Calculated properties

r2SCAN gives KAgF₂ (space group P6₃/mmc, hexagonal) a unit-cell volume of 131.2 Å³ and a number of atoms in the cell of 8. r2SCAN gives Ta5Pt (space group C2/m) a unit-cell volume (12 atoms) of 209.4 Å³ and a volume per atom of 17.45 Å³. MACE-MPA-0 (machine-learned potential) gives CaMg4Sc (space group P-6m2) a unit-cell volume of 310.3 Å³ and a number of formula units Z of 2. HSE06 gives ordered GaSe₀.₅S₀.₅ (space group C2/c, monoclinic) a unit-cell volume of 1666 Å³ and a number of atoms in the cell of 64. PBEsol gives AgHg₂GaSe₃S (space group Cm, monoclinic) a unit-cell volume of 410.8 Å³ and a number of formula units Z of 2. PBE+D3 gives MgCd₅O₆ (space group Cm, monoclinic) a unit-cell volume of 387.2 Å³ and a number of atoms in the cell of 24. LDA gives rock-salt HfC (space group Fm-3m) a unit-cell volume (Z = 4) of 95.88 Å³ and a volume per atom of 11.98 Å³. MACE-MPA-0 (machine-learned potential) predicts that TiZrGe (space group Ima2, orthorhombic) has a unit-cell volume of 218.6 Å³ and a number of formula units Z of 4.